At the DFT-PBEsol level, Ag3Al4Co4Cu3 in P-1, No. 2 (remark: doubtful: the cell and its end members may not have kept one structure) shows an energy of mixing from Co2Ag3Al2 and Co2Cu3Al2 in the C2/m structure of 38.31 meV/atom.